Computed values

Within r2SCAN meta-GGA, monoclinic CaGa$_{4}$ (C2/m) is found to have a cell volume of 198.5 Å³ and a number of atoms in the cell of 10.